Task: estimate the HSE result for HfSeH2 [Pmn2_1] (uniaxially strained by +2% along [100], zero transverse strain).
Answer: theoretical lowest direct bandgap 0.772 eV, ΔE vs. the undeformed cell 3.297 meV atom⁻¹ and uniaxial stress (tension positive) 4.587 GPa

Task: estimate the M06-SX result for YPb2BiO6 [C2/m].
Answer: theoretical lowest direct bandgap 3.350 eV

Q: What does mTASK give for ordered KGeBr2I0.5Cl0.5 [Pm]?
A: The theoretical lowest direct bandgap is 3.558 eV.

Q: What does HSE06+D3 give for SbAlCl6 [C2/m] (-0.5% biaxial strain in the (010) plane)?
A: The theoretical lowest direct bandgap is 4.602 eV, the ΔE vs. the undeformed cell is 0.095 meV atom⁻¹ and the direction-averaged in-plane stress σip (positive for tension) is -0.040 GPa.

Q: What does DSH give for SrYF5 [P4/mmm]?
A: The theoretical lowest direct bandgap is 11.67 eV.

Q: What does optB86b-vdW give for ScGeSbSe4 [R3m]?
A: The theoretical lowest direct bandgap is 0.212 eV.

Task: estimate the r²SCANh result for In2Al4As3Sb3 [P3m1].
Answer: theoretical lowest direct bandgap 0.643 eV

Task: estimate the HSE result for Na2SiSeO6 [R3].
Answer: theoretical lowest direct bandgap 5.114 eV

Q: What does HSE06+D3(BJ) give for C18H14O2S2 [P-1] (under an applied pressure of 2 GPa)?
A: The theoretical lowest direct bandgap is 1.673 eV and the directional harmonic mean hole mass ⟨1/mh*⟩⁻¹ is 1.460 m0.

Task: estimate the AM05 result for ordered Cd0.4Zn0.6Se [R3m].
Answer: theoretical lowest direct bandgap 0.700 eV

Q: What does GGA-PBEsol give for ordered Cs0.25K0.25Na0.5CdP [I4mm] (keeping the CsKNa2Mg4P4 lattice)?
A: The theoretical lowest direct bandgap is 0.344 eV.

Task: estimate the HSE12s result for Al3AsSb2 [P3m1].
Answer: theoretical lowest direct bandgap 1.065 eV

Task: estimate the HSE result for GeIBr [C2/m].
Answer: theoretical lowest direct bandgap 2.744 eV

Task: estimate the GGA-PBEsol result for Ba2SrZnS4 [P2/m].
Answer: theoretical lowest direct bandgap 1.526 eV

Q: What does HISS give for GaAl5P5As [Cm] (+2% biaxial strain in the (001) plane)?
A: The theoretical lowest direct bandgap is 2.822 eV.

Q: What does GGA-PBEsol give for BaMg2P2 [Fddd]?
A: The theoretical lowest direct bandgap is 0.914 eV.

Task: estimate the HSE06+D3 result for C5H12O4 [I-4] (at 6 GPa).
Answer: theoretical lowest direct bandgap 7.219 eV and directional harmonic mean hole mass ⟨1/mh*⟩⁻¹ 1.899 m0

Q: What does GW (G0W0 from PBEsol) give for BaMoO4 [Cmcm] (keeping the SrMoO4 lattice)?
A: The theoretical lowest direct bandgap is 6.130 eV.
As measured, unstrained BaMoO4 (scheelite, I41/a) has an optical gap of 4.47 eV (powder, ball-milled 30 min at 850 rpm, crystallite size 27 nm, UV-Vis absorption).

Q: What does GGA-PBEsol give for SrCAs2 [R-3m]?
A: The theoretical lowest direct bandgap is 0.628 eV.

Q: What does DD-r²SCANH give for Sr2GeTe4 [P21/m]?
A: The theoretical lowest direct bandgap is 1.335 eV.

Q: What does HSE give for Al7PAs5Sb [R3m]?
A: The theoretical lowest direct bandgap is 1.503 eV.

Task: estimate the HSE06+D3 result for C9H6AuClN3PS3 [P-1] (at 4 GPa).
Answer: theoretical lowest direct bandgap 3.759 eV and directional harmonic mean hole mass ⟨1/mh*⟩⁻¹ 1.503 m0

Q: What does HSE03 give for Al4NP3 [Amm2]?
A: The theoretical lowest direct bandgap is 0.282 eV.

Task: estimate the MS-B86bl result for CdTe [R3m].
Answer: theoretical lowest direct bandgap 0.868 eV
When CdTe (F-43m) is measured, the band gap is 1.45 eV (298 K).